First-principles data

PtPS (Pbcn) | r2SCAN+rVV10 (remark: elastically unstable) | density: 7.70 g/cm³
Ga7AlAs8 (F-43m), neutral Al vacancy, Al-rich | r2SCAN meta-GGA | formation energy: 4.2 eV
PtRb₂ClF₃ (Amm2, #38) | r2SCAN meta-GGA | calculated band gap: 2.5 eV
Mn₂FeC₆N₆ (P-31m, #162) | r2SCAN meta-GGA | Neel temperature: 29 K | mean field temperature: 46 K | Curie Weiss temperature: -27 K | magnon bandwidth: 5.1 meV | fastest magnon speed: 1.6 km/s